Computed values

Formula & Theory & Remark & κ_total at room temperature [W/mK] & κe at room temperature [W/mK] & Vibrational contribution to the thermal conductivity at room temperature [W/mK] \\
\hline
Mo58Ti16Al14Nb12 metallic glass & DFT-r2SCAN & a learned potential made the glass; some cells are partly ordered; this method failed its lab check & 6.21 & 5.52 & 0.69 \\